DFT results

- Na3Y3(BO3)4 (P63mc): DFT-r2SCAN one-dimensional rms displacement of Na atoms at 0 K 0.068 angstrom, one-dimensional rms displacement of Y atoms at 0 K 0.036 angstrom, one-dimensional rms displacement of B atoms at 0 K 0.053 angstrom, one-dimensional rms displacement of O atoms at 0 K 0.062 angstrom
- Zn3Ta2O8 (C2/c): DFT-HSE06 lattice thermal conductivity along the most conductive direction at 300 K from the Boltzmann transport equation with HSE06 7.43 W/mK
- Y$_4$ScRu$_5$ (P4/mmm, No. 123): DFT-r2SCAN Sc-site V$_{zz}$ 1.29 ×10²¹ V/m², asymmetry parameter of the electric field gradient at Sc 0.00, Sc NQCC (absolute value) 6.84 MHz, highest zero-field quadrupole resonance frequency of the Sc nuclei 1.47 MHz
- ordered Mg$_{0.5}$Zn$_{0.5}$O (P3m1, No. 156): DFT-r2SCAN (remark: signs depend on the cell's orientation) lattice-mediated part of the Pockels coefficient r$_{13}$ -1.02 pm/V, lattice-mediated part of the Pockels coefficient r$_{51}$ -0.84 pm/V, lattice-mediated part of the Pockels coefficient r$_{22}$ -0.27 pm/V, lattice-mediated part of the Pockels coefficient r$_{33}$ -1.03 pm/V